Calculated properties

When TiIr₂ intermetallic [Cmmm, #65] is calculated with SCAN+rVV10 (remark: doubtful: it includes the strain energy of another functional's geometry), the ΔHf is -0.9 eV atom⁻¹.
When the neutral ruthenium vacancy (VRu) (site 2 of 3) in Ti₂Ru₃Ir₃Al₄ intermetallic [Imm2, #44] (24-atom cell, from the pure elements) is calculated with DFT (r2SCAN), the ΔEf is 2.3 eV.
When Rh6Zn2B [Fm-3m] is calculated with DFT (r2SCAN), the number of electrons in occupied 4d states per Rh atom is 8.3, the DOS-weighted average of E − EF over occupied Rh 4d states is -2.64 eV, the number of electrons in occupied 3d states per Zn atom is 10, the DOS-weighted average of E − EF over occupied Zn 3d states is -6.90 eV, the number of electrons in occupied 2p states per B atom is 2.3 and the DOS-weighted average of E − EF over occupied B 2p states is -5.15 eV.
When Fe3Rh2Ga [Immm] is calculated with DFT (r2SCAN), the maximum magnetic moment on an individual atom is 3.17 μB, the saturation magnetization is 1.45 T, the magnitude of the spin polarisation P at the Fermi energy is 37 % and the energy of the lowest non-ferromagnetic order relative to the ferromagnetic state is 60 meV per magnetic atom.
When MgGe₂O₅ [P-1, #2] is calculated with DFT (PBEsol), the V/N is 10 Å³/atom.
We ran DFT (r2SCAN) on Sc₂RuNi intermetallic [P4/mmm, #123] (at 5 GPa) and found that its lowest optical phonon frequency at Γ (imaginary shown as negative) is 149.7 cm^-1.
We ran DFT (r2SCAN) on NbV₅Mo₂ intermetallic [I4/mmm, #139] and found that its absolute value of eQV_zz/h at the molybdenum nucleus is 0.400 MHz and its highest pure quadrupole resonance frequency of molybdenum is 0.114 MHz.
When n-type carriers in ordered Cd₀.₂Zn₀.₈Te₀.₈S₀.₂ [Imm2, #44] is calculated with HSE06 + SOC, the Seebeck coefficient at 900 K and a carrier concentration of 1e+18 cm⁻³ is -387 μV/K, the Seebeck coefficient at 900 K and a carrier concentration of 1e+19 cm⁻³ is -202 μV/K and the Seebeck coefficient at 900 K and a carrier concentration of 1e+20 cm⁻³ is -85 μV/K.
When F on O's site in Ca2MgWO6 [P21/c] (site 4e at 0.26 0.72 0.45, in the growth that favours it most) is calculated with r²SCAN with HSE06 band edges (remark: further charges may be stable), the defect formation energy ΔHD,q (q = +1, EF = EV) is -3.07 eV and the defect formation energy ΔHD,q (q = 0, EF = EV) is 0.73 eV.
We ran r²SCAN+rVV10 on P63/mmc PdTe(0001) on P63/mmc Co(0001) and found that its ideal work of separation (W_sep) is 2.59 J/m², its minimum atom–atom distance between film and substrate is 2.54 angstrom and its contact potential difference Φ(PdTe) − Φ(Co) is -0.470 eV.
When L1₁-ordered PtCu (at 6 GPa) is calculated with DFT (r2SCAN), the lowest optical phonon frequency at Γ (imaginary shown as negative) is 118.7 cm^-1.
When LaAuSe (lanthanum gold selenide) [P4/nmm, #129] is calculated with r²SCAN+rVV10, the 400–700 nm absorption cross section per volume of a sphere in water in the small-particle limit is 14 μm²/μm³ and the 700–1350 nm absorption cross section per volume of a sphere in water in the small-particle limit is 7.5 μm²/μm³.
We ran DFT (r2SCAN) on ScCo on CdS(10-10) and found that its specific interface energy γi is -0.49 J/m².
We ran r²SCAN+rVV10 on BaIn₂ThCl₈ (barium indium thorium chloride) [Pmmm, #47] and found that its hole eff. mass (b direction) is 0.85 m_0, its hole eff. mass (a direction) is 1.8 m_0 and its hole effective mass along the c axis is 2.5 m_0.
When n-type carriers in beta-selenious anhydride is calculated with r²SCAN + SOC, the Seebeck coefficient at 900 K and a carrier concentration of 1e+18 cm⁻³ is -788 μV/K, the Seebeck coefficient at 900 K and a carrier concentration of 1e+19 cm⁻³ is -590 μV/K, the Seebeck coefficient at 900 K and a carrier concentration of 1e+20 cm⁻³ is -393 μV/K and the Seebeck coefficient at 900 K and a carrier concentration of 1e+21 cm⁻³ is -205 μV/K.
We ran r²SCAN + SOC on electrons in In2BP3O12 [P63/m] and found that its Seebeck coefficient at 600 K and a carrier concentration of 1e+18 cm⁻³ is -510 μV/K, its Seebeck coefficient at 600 K and a carrier concentration of 1e+19 cm⁻³ is -314 μV/K and its Seebeck coefficient at 600 K and a carrier concentration of 1e+20 cm⁻³ is -137 μV/K.
When electrons in AgAlO2 [P63/mmc] is calculated with HSE06 + SOC, the Seebeck coefficient at 900 K and a carrier concentration of 1e+18 cm⁻³ is -587 μV/K, the Seebeck coefficient at 900 K and a carrier concentration of 1e+19 cm⁻³ is -390 μV/K and the Seebeck coefficient at 900 K and a carrier concentration of 1e+20 cm⁻³ is -202 μV/K.
We ran DFT (r2SCAN) on Ca₂Pt₄Zn₃Al intermetallic [P-4m2, #115] and found that its color coordinate L* is 85, its redness (a*) is -1, its CIELAB b* is 8 and its metric chroma C*ab is 8.
We ran r²SCAN+U on KFeBP₂O₈(OH) [P2₁/c, #14] and found that its computed smallest valence-to-conduction band separation at the same k-point is 3.06 eV.
We ran DFT (r2SCAN) on TaVO₅ (tantalum vanadium oxide) [Pnma, #62] and found that its density is 5.18 g/cm³, its energy relative to competing phases is 27 meV/atom and its cohesive energy is 6.64 eV atom⁻¹.
We ran DFT (LDA) on a thin film exposing the (110) face of TiNb intermetallic (about 14 Å thick) and found that its near-Fermi-level density of states (DOS, window half-width ≈ 0.2 eV) is 1.702 states/eV per atom.
When Sc₂Zn₆Ge₃ (scandium zinc germanide) [P-62m, #189] is calculated with DFT (r2SCAN), the resistivity × MFP, worst axis is 50.3 ×10⁻¹⁶ Ω m².
We ran DFT (LDA) on MoTaC2 [P63/mmc] and found that its V/N is 11 Å³/atom.
We ran DFT (PBEsol) on Ac₂YTl₃Te₆ (actinium yttrium thallium telluride) [C2/m, #12] (+2% biaxial strain in the (010) plane) (remark: without LO-TO splitting) and found that its maximum zone-center phonon frequency (no LO-TO splitting) is 140 cm^-1.
When ScPS₄ (scandium thiophosphate) [P-1, #2] (at 300 K) is calculated with r²SCAN+rVV10, the κL along a in a single 100 nm grain is 3.8 W m-1 K-1, the lattice thermal conductivity along the b axis within a single 100 nm grain is 2.6 W m-1 K-1 and the grain-interior phonon thermal conductivity parallel to c at 100 nm grain size is 0.74 W m-1 K-1.
We ran hybrid DFT (HSE06) on ordered AgInTe₁.₅Se₀.₅ [C2, #5] and found that its V/N is 33 Å³/atom.
When a hydrogen interstitial (Hᵢ) in MgBeSn₂As₄ (magnesium beryllium tin arsenide) [I-4, #82] is calculated with r²SCAN+rVV10 with HSE06 band edges, the E_ZPL (electron capture, initial charge 0) is 0.66 eV, the relaxation energy E_rel (electron capture, initial charge 0) is 0.54 eV, the avg. phonon energy (e⁻ capture at q = 0) is 51 meV and the configuration-coordinate crossing-point barrier for electron capture by the 0 charge state is 0.01 eV.
We ran hybrid DFT (HSE06) on Mn₂VO₅ (manganese vanadium oxide) [Pnma, #62] and found that its computed smallest valence-to-conduction band separation at the same k-point is 2.34 eV.
When La on Zr's site next to a vacancy of O in HfZrO4 [Pc] (an ordered alloy) is calculated with hybrid DFT (HSE06) (remark: shallow levels aren't counted), the most positive stable net charge is 2 e and the minimum stable defect charge q is -3 e.
When Hf₂TiNiPd₃As₄ [Pm, #6] is calculated with DFT (r2SCAN), the DOS at the Fermi level (SOC included) is 0.11 per eV per atom.
We ran r²SCAN+rVV10 on copper(II) sulfide (0001) on pentatitanium trisilicide (0001) and found that its ideal work of separation (W_sep) is 3.87 J/m², its minimum atom–atom distance between film and substrate is 2.32 angstrom and its contact potential difference Φ(CuS) − Φ(Ti₅Si₃) is 0.76 eV.
When BaMg₂IrIn intermetallic [P4/mmm, #123] is calculated with DFT (r2SCAN), the real permittivity ε′ at 633 nm is 13 and the imaginary dielectric function ε2(633 nm) is 11.